Simulation summary

orthorhombic platinum silicide, dilute limit of Mg doping by r2SCAN meta-GGA (remark: it replaces Si; with a chemical potential of -0.44 eV for the replaced atom) → solution energy E_sol (elemental solute reference) -1.43 eV